Calculated properties

formula; space group; method; conduction-band effective mass [m0]
perovskite YGaO3; -; r2SCAN, without spin-orbit coupling, over all directions; 0.48
hexagonal Sr5V3O12Br; P6_3/m; DFT (r2SCAN); 14.00
triclinic CuV3O8; P-1; DFT (r2SCAN); 3.00
orthorhombic InPbI3; Cmcm; DFT (PBEsol); 0.32